[DFT (PBEsol)] PbZr2Ba3O9 (No. 164): unit-cell volume = 223.6 Å³, number of formula units Z = 1, volume per atom = 14.91 Å³
[DFT (PBE)] Ga2InAsSb2 (No. 119): unit-cell volume = 358.2 Å³, number of formula units Z = 2
[DFT (r2SCAN)] hcp Ag (No. 194): unit-cell volume (2 atoms) = 34.72 Å³
[DFT (r2SCAN)] RhMgTeO6 (No. 163): unit-cell volume (18 atoms) = 200.7 Å³
[r2SCAN+U] FeBr2 (No. 12): unit-cell volume (Z = 2) = 162.5 Å³, volume per atom = 27.08 Å³
[GFN1-xTB (tight binding)] Al4NPAs2 (No. 6): unit-cell volume (Z = 1) = 151.5 Å³
[DFT (r2SCAN)] InPdPtY (No. 216): unit-cell volume (16 atoms) = 307.8 Å³
[DFT (PBEsol)] Cu13Ni2 (No. 2): unit-cell volume = 167.3 Å³, number of atoms in the cell = 15, volume per atom = 11.15 Å³
[DFT (PBEsol)] GaTi2N MAX phase: unit-cell volume = 101.2 Å³, number of atoms in the cell = 8
[PET-OMat-S (machine-learned potential)] Cd7SSe5Te (No. 160): unit-cell volume (hexagonal axes) = 1008 Å³, number of formula units Z = 3
[r2SCAN+U] MnCuO3 (No. 2): unit-cell volume = 96.90 Å³, number of formula units Z = 2
[SevenNet-l3i5 (machine-learned potential)] WTa3As4 (No. 9) (remark: doubtful: it relaxed to a cell whose proportions differ from the given one's by over 8%): unit-cell volume (Z = 4) = 556.9 Å³
[DFT (PBEsol)] Al2In4NSb5 (No. 6): unit-cell volume (12 atoms) = 347.0 Å³
[DFT (PBEsol)] CeNiAs (P63/mmc): unit-cell volume (Z = 2) = 111.1 Å³, volume per atom = 18.52 Å³
[r2SCAN+D4] AuRb3I2 (No. 139): unit-cell volume = 568.8 Å³, number of formula units Z = 2
[BEEF-vdW] ZnCa2Te2S (No. 71): unit-cell volume (12 atoms) = 340.2 Å³